Simulation summary

According to PET-MAD-S 1.6+D3(BJ) (machine-learned potential), O3-NaScO2 in R-3m has a unit-cell volume (hexagonal axes) of 136.6 Å³ and a number of atoms in the cell of 12.